First-principles data

compound	symmetry	functional	result
MnScGe	P4/nmm, no. 129	DFT (PBEsol)	cell volume V (Z = 2) 96.33 Å³; volume per atom 16.05 Å³
GeHfSn4N8	Pm, no. 6	DFT (PBE)	cell volume V 229.5 Å³; number of formula units Z 1; volume per atom 16.39 Å³
Pb5S2SeTe2	I4mm, no. 107	DFT (PBEsol)	cell volume V 596.3 Å³; number of formula units Z 2
K4U3O10	I4/mmm	DFT (r2SCAN)	cell volume V 565.8 Å³; number of formula units Z 2
AgCo3InBi	P-6m2	PET-OMat-S (machine-learned potential)	cell volume V (6 atoms) 99.12 Å³
RhBiTe	P3m1, no. 156	r²SCAN+rVV10	cell volume V 73.29 Å³; number of atoms in the cell 3
Sn3Cu7Ni2	P3m1, no. 156	DFT (r2SCAN)	cell volume V 164.1 Å³; number of atoms in the cell 12
MoZrN2	P-6m2, no. 187	PET-OMat-S (machine-learned potential)	cell volume V (4 atoms) 44.52 Å³
In4PAsSb2	Pmm2, no. 25	optPBE-vdW	cell volume V (8 atoms) 260.1 Å³; volume per atom 32.51 Å³
Sb4S3Te3	C2/m	SevenNet-l3i5 (machine-learned potential)	cell volume V (20 atoms) 615.9 Å³
Li4BaSb2	R-3m, no. 166	r²SCAN+rVV10	cell volume V (hexagonal axes, 21 atoms) 518.0 Å³
HfBaAs2O8	C2/m, no. 12	MACE-MPA-0 (machine-learned potential)	cell volume V 401.3 Å³; number of formula units Z 2
PbTiSrBaO6	Cm, no. 8	DFT (PBEsol)	cell volume V (20 atoms) 272.4 Å³; volume per atom 13.62 Å³
In7Si	R-3m, no. 166	DFT (PBEsol)	cell volume V (hexagonal axes, Z = 12) 2480 Å³; volume per atom 25.83 Å³
Ru2NdO5	Pnma, no. 62	DFT (r2SCAN)	cell volume V 368.6 Å³; number of formula units Z 4
TiTe3	P4/mmm, no. 123	SevenNet-0 (machine-learned potential)	cell volume V 113.7 Å³; number of atoms in the cell 4
MoOBr2	Immm, no. 71	r²SCAN+U+rVV10	cell volume V (8 atoms) 181.3 Å³
FeLiO6Cl	P312, no. 149	LDA+U	cell volume V (Z = 1) 82.87 Å³
VGe2	P6_222, no. 180	DFT (r2SCAN)	cell volume V 129.7 Å³; number of atoms in the cell 9
ordered CdSe0.5Te0.5	P-6m2, no. 187	MACE-MPA-0 (machine-learned potential)	cell volume V 105.7 Å³; number of atoms in the cell 4; volume per atom 26.42 Å³
AlNbZr	Pmmm, no. 47	DFT (r2SCAN)	cell volume V 1239 Å³; number of atoms in the cell 66
IrSc3C4	Immm, no. 71	DFT (r2SCAN)	cell volume V (16 atoms) 186.2 Å³
ilmenite-type NbNaO3	-	DFT (PBEsol)	cell volume V (hexagonal axes, Z = 6) 384.3 Å³; volume per atom 12.81 Å³
ZrPbS3	Pnma, no. 62	DFT (r2SCAN)	cell volume V 492.6 Å³; number of formula units Z 4; volume per atom 24.63 Å³
Pb2Zr5Te	Cmcm, no. 63	r²SCAN+rVV10	cell volume V (Z = 4) 734.1 Å³
Ti2WTaS8	P3m1, no. 156	HSE06+D3(BJ)	cell volume V 213.8 Å³; number of formula units Z 1; volume per atom 17.82 Å³
Sr2OBr2	Cmmm, no. 65	SevenNet-0 (machine-learned potential)	cell volume V (10 atoms) 275.3 Å³
PdLa3Ge2	Pnma, no. 62	DFT (r2SCAN)	cell volume V (24 atoms) 659.3 Å³
Sc6CoTbI12	R-3, no. 148	r²SCAN+rVV10	cell volume V (hexagonal axes) 1983 Å³; number of formula units Z 3
Al2Ga3In	P4/mmm, no. 123	DFT (PBEsol)	cell volume V (6 atoms) 110.6 Å³
C15 Ir2U	-	DFT (r2SCAN)	cell volume V 426.7 Å³; number of formula units Z 8
Zn4S2SeTe	I-42m, no. 121	DFT (PBEsol)	cell volume V 351.9 Å³; number of formula units Z 2; volume per atom 22.00 Å³